{"compound": "lanthanum zinc silicide (LaZn₂Si₂)", "space_group": "I4/mmm", "method": "r2SCAN", "ΔE_hull [meV atom⁻¹]": 33, "cohesive energy [eV atom⁻¹]": 3.71, "electronic density of states at the Fermi level N(E_F) [per eV per atom]": 0.35, "γ_bare [mJ/(mol K²)]": 4.20, "volumetric mass density [g/cm³]": 5.81}
{"compound": "intermetallic LaPt₅", "space_group": "P6/mmm", "method": "r2SCAN", "SC gap [meV]": 0.062, "λ_L [nm]": 48, "coherence length ξ [nm]": 1200, "electronic heat capacity coefficient renormalised by electron-phonon coupling [mJ/(K² mol of formula units)]": 13, "total DOS at the Fermi level (both spins) [per eV per atom]": 0.64, "plasma energy ħω_p [eV]": 5.0, "expt.": "Sommerfeld coefficient = 13.98 mJ/(mol K²) (CaCu5 type, polycrystal, low-temperature calorimetry)"}
{"compound": "Sr8PtAu2N", "space_group": "P2/m", "method": "r2SCAN", "ΔE_hull [meV atom⁻¹]": 52, "cohesive energy [eV atom⁻¹]": 3.24, "electronic density of states at the Fermi level N(E_F) [per eV per atom]": 0.49, "γ_bare [mJ/(mol K²)]": 13.8, "volumetric mass density [g/cm³]": 4.97, "formation energy with SOC [eV atom⁻¹]": -0.584}
{"compound": "intermetallic Sc₂FeCo₃", "space_group": "P6₃/mmc", "method": "r2SCAN", "ΔE_hull [meV atom⁻¹]": 10, "cohesive energy [eV atom⁻¹]": 4.75, "electronic density of states at the Fermi level N(E_F) [per eV per atom]": 0.83, "γ_bare [mJ/(mol K²)]": 11.70, "volumetric mass density [g/cm³]": 6.37}
{"compound": "FeOF", "space_group": "P4₂/m", "method": "r²SCAN+U, quasi-harmonic to first order, at constant pressure, with the electrons' part, if any", "heat capacity at constant pressure at 300 K (r2SCAN+U) [J/(mol K)]": 60.0}
{"compound": "intermetallic CrIr₅", "system": "(101̄0)-oriented film, ~12 Å thick ({11-20} of the parent hexagonal lattice)", "method": "PBEsol+DMFT", "γ_el [mJ/(mol K²)]": 23.376}
{"compound": "intermetallic SrPdZn₂", "space_group": "R3m", "method": "r2SCAN", "ΔE_hull [meV atom⁻¹]": 10, "cohesive energy [eV atom⁻¹]": 2.69, "electronic density of states at the Fermi level N(E_F) [per eV per atom]": 0.47, "γ_bare [mJ/(mol K²)]": 4.44, "volumetric mass density [g/cm³]": 5.98}
{"compound": "intermetallic YAu₂Al₄", "space_group": "Pnma", "method": "r2SCAN", "ΔE_hull [meV atom⁻¹]": 14, "cohesive energy [eV atom⁻¹]": 4.25, "electronic density of states at the Fermi level N(E_F) [per eV per atom]": 0.23, "γ_bare [mJ/(mol K²)]": 3.71, "volumetric mass density [g/cm³]": 7.71, "formation energy with SOC [eV atom⁻¹]": -0.668}
{"compound": "DyAlO3", "space_group": "Pnma", "method": "r2SCAN", "C_V at 50 K [J/(mol K)]": 11.0, "C_V at 100 K [J/(mol K)]": 30.0, "C_V at 200 K [J/(mol K)]": 67.5, "C_V at 298 K [J/(mol K)]": 90.0, "C_V at 600 K [J/(mol K)]": 114.0, "C_V at 1000 K [J/(mol K)]": 120.5}
{"compound": "intermetallic SrPdZn₃", "space_group": "Cmcm", "method": "r2SCAN", "ΔE_hull [meV atom⁻¹]": 38, "cohesive energy [eV atom⁻¹]": 2.47, "electronic density of states at the Fermi level N(E_F) [per eV per atom]": 0.42, "γ_bare [mJ/(mol K²)]": 4.95, "volumetric mass density [g/cm³]": 6.47}
{"compound": "intermetallic Ag₃Au₇Sn₂", "space_group": "P2/m", "method": "r2SCAN", "ΔE_hull [meV atom⁻¹]": 79, "cohesive energy [eV atom⁻¹]": 3.27, "electronic density of states at the Fermi level N(E_F) [per eV per atom]": 0.34, "γ_bare [mJ/(mol K²)]": 9.5, "volumetric mass density [g/cm³]": 13.55, "formation energy with SOC [eV atom⁻¹]": -0.007}
{"compound": "lithium strontium mercury fluoride (LiSrHg₂F₈)", "space_group": "P1̄", "method": "r2SCAN", "ΔE_hull [meV atom⁻¹]": 61, "cohesive energy [eV atom⁻¹]": 3.30, "electronic density of states at the Fermi level N(E_F) [per eV per atom]": 0.45, "γ_bare [mJ/(mol K²)]": 12.8, "volumetric mass density [g/cm³]": 6.27, "formation energy with SOC [eV atom⁻¹]": -2.360}
{"compound": "GdMoO4F", "space_group": "P21/c", "method": "r2SCAN", "C_V at 50 K [J/(mol K)]": 28.0, "C_V at 100 K [J/(mol K)]": 67.9, "C_V at 200 K [J/(mol K)]": 112.7, "C_V at 298 K [J/(mol K)]": 134.4, "C_V at 600 K [J/(mol K)]": 160.3, "C_V at 1000 K [J/(mol K)]": 169.4}
{"compound": "calcium copper silicide (CaCu₂Si)", "space_group": "P6₃/mmc", "method": "r2SCAN", "ΔE_hull [meV atom⁻¹]": 0.0, "cohesive energy [eV atom⁻¹]": 3.98, "electronic density of states at the Fermi level N(E_F) [per eV per atom]": 0.30, "γ_bare [mJ/(mol K²)]": 2.88, "volumetric mass density [g/cm³]": 4.57}
{"compound": "intermetallic Co₂Ni₅", "space_group": "C2/c", "method": "r2SCAN", "ΔE_hull [meV atom⁻¹]": 30, "cohesive energy [eV atom⁻¹]": 4.66, "electronic density of states at the Fermi level N(E_F) [per eV per atom]": 1.10, "γ_bare [mJ/(mol K²)]": 18.06, "volumetric mass density [g/cm³]": 9.23}
{"compound": "intermetallic Y₃Fe₆Al₂", "space_group": "Im3̄m", "method": "r2SCAN", "ΔE_hull [meV atom⁻¹]": 78, "cohesive energy [eV atom⁻¹]": 4.43, "electronic density of states at the Fermi level N(E_F) [per eV per atom]": 0.64, "γ_bare [mJ/(mol K²)]": 16.5, "volumetric mass density [g/cm³]": 5.83}
{"compound": "ZrTi3", "space_group": "Pmm2", "method": "r2SCAN", "ΔE_hull [meV atom⁻¹]": 71, "cohesive energy [eV atom⁻¹]": 4.86, "electronic density of states at the Fermi level N(E_F) [per eV per atom]": 0.88, "γ_bare [mJ/(mol K²)]": 8.32, "volumetric mass density [g/cm³]": 5.16}
{"compound": "CsRbAuSb", "space_group": "P21/m", "method": "r²SCAN+rVV10", "phonon contribution to the entropy (T = 50 K) [J/(mol K)]": 63.2, "phonon contribution to the entropy (T = 100 K) [J/(mol K)]": 119.6, "phonon contribution to the entropy (T = 200 K) [J/(mol K)]": 184.4, "phonon contribution to the entropy (T = 298 K) [J/(mol K)]": 223.6, "phonon contribution to the entropy (T = 600 K) [J/(mol K)]": 292.8, "phonon contribution to the entropy (T = 1000 K) [J/(mol K)]": 343.6}
{"compound": "scandium magnesium titanium carbide (Sc₂MgTiC)", "space_group": "P4/mmm", "method": "r2SCAN", "ΔE_hull [meV atom⁻¹]": 77, "cohesive energy [eV atom⁻¹]": 4.78, "electronic density of states at the Fermi level N(E_F) [per eV per atom]": 0.57, "γ_bare [mJ/(mol K²)]": 6.70, "volumetric mass density [g/cm³]": 3.19}
{"compound": "intermetallic Ca₅Zn₃", "space_group": "P4/mmm", "method": "r2SCAN", "ΔE_hull [meV atom⁻¹]": 2, "cohesive energy [eV atom⁻¹]": 2.04, "electronic density of states at the Fermi level N(E_F) [per eV per atom]": 0.79, "γ_bare [mJ/(mol K²)]": 14.88, "volumetric mass density [g/cm³]": 2.86}
{"compound": "CrIr3", "space_group": "Pm-3m", "system": "+2.25% shear strain between [110] and [001]", "method": "PBEsol+DMFT", "γ_el [mJ/(mol K²)]": 16.320}
{"compound": "intermetallic Hf₂AgIn", "space_group": "P4/mmm", "method": "r2SCAN", "ΔE_hull [meV atom⁻¹]": 94, "cohesive energy [eV atom⁻¹]": 4.59, "electronic density of states at the Fermi level N(E_F) [per eV per atom]": 0.70, "γ_bare [mJ/(mol K²)]": 6.64, "volumetric mass density [g/cm³]": 11.87, "formation energy with SOC [eV atom⁻¹]": -0.089}
{"compound": "intermetallic Ba₂ZnGa", "space_group": "P2₁/m", "method": "r2SCAN", "ΔE_hull [meV atom⁻¹]": 6, "cohesive energy [eV atom⁻¹]": 2.43, "electronic density of states at the Fermi level N(E_F) [per eV per atom]": 0.71, "γ_bare [mJ/(mol K²)]": 6.72, "volumetric mass density [g/cm³]": 4.94}
{"compound": "LaCdTl", "space_group": "P63/mmc", "method": "r2SCAN", "ΔE_hull [meV atom⁻¹]": 57, "cohesive energy [eV atom⁻¹]": 2.83, "electronic density of states at the Fermi level N(E_F) [per eV per atom]": 0.49, "γ_bare [mJ/(mol K²)]": 3.45, "volumetric mass density [g/cm³]": 8.91, "formation energy with SOC [eV atom⁻¹]": -0.503}
{"compound": "lanthanum nickel tin phosphide (LaNi₂SnP)", "space_group": "P4/nmm", "method": "PBEsol+DMFT", "γ_el [mJ/(mol K²)]": 7.885}
{"compound": "gamma-Nb₄N₃", "method": "r²SCAN, harmonic, at constant volume", "C_v (r2SCAN, harmonic, T = 298 K) [J/(mol K)]": 138.6}
{"compound": "PtSr₂SbO₆", "space_group": "C2/m", "method": "r2SCAN", "phonon contribution to the entropy (T = 50 K) [J/(mol K)]": 18, "phonon contribution to the entropy (T = 100 K) [J/(mol K)]": 64, "phonon contribution to the entropy (T = 200 K) [J/(mol K)]": 153, "phonon contribution to the entropy (T = 298 K) [J/(mol K)]": 225, "phonon contribution to the entropy (T = 600 K) [J/(mol K)]": 378, "phonon contribution to the entropy (T = 1000 K) [J/(mol K)]": 500}
{"compound": "intermetallic Pd₁₅Sn₄Bi", "space_group": "P4/mmm", "method": "r2SCAN", "ΔE_hull [meV atom⁻¹]": 0.0, "cohesive energy [eV atom⁻¹]": 4.29, "electronic density of states at the Fermi level N(E_F) [per eV per atom]": 0.18, "γ_bare [mJ/(mol K²)]": 8.4, "volumetric mass density [g/cm³]": 11.64, "formation energy with SOC [eV atom⁻¹]": -0.432}
{"compound": "amorphous C₄₅N₂₆Si₂₁H₈ (density 2.887 g/cm³)", "method": "r²SCAN+rVV10", "remark": "a learned potential made the glass; the alloy has partly unmixed", "phonon entropy at 300 K [k_B per atom]": 0.865, "phonon zero-point energy [meV atom⁻¹]": 152}
{"compound": "In5As3S3", "space_group": "Pmm2", "method": "r²SCAN+rVV10, harmonic", "maximum phonon frequency (dispersion-corrected r2SCAN) [1/cm]": 378, "vibrational entropy at 298 K (dispersion-corrected r2SCAN) [J/(mol K)]": 405, "ω of the most imaginary phonon mode (vdW-corrected r2SCAN, negative, 0 if absent) [1/cm]": 0, "RMS displacement of In along one axis at 0 K (r2SCAN) [Å]": 0.0433, "r²SCAN average force constant of indium [N/m]": 144, "square root of the one-axis MSD of indium atoms at 298 K from vdW-corrected r²SCAN [Å]": 0.1248}
{"compound": "intermetallic Ca₂RhAl", "space_group": "R3m", "method": "r²SCAN+rVV10", "ΔE_hull [meV atom⁻¹]": 119, "cohesive energy [eV atom⁻¹]": 3.96, "electronic density of states at the Fermi level N(E_F) [per eV per atom]": 0.61, "γ_bare [mJ/(mol K²)]": 5.72, "volumetric mass density [g/cm³]": 3.07}
{"compound": "Zn4In2Ga5", "space_group": "P-1", "method": "r2SCAN", "ΔE_hull [meV atom⁻¹]": 72, "cohesive energy [eV atom⁻¹]": 2.19, "electronic density of states at the Fermi level N(E_F) [per eV per atom]": 0.32, "γ_bare [mJ/(mol K²)]": 8.2, "volumetric mass density [g/cm³]": 6.74}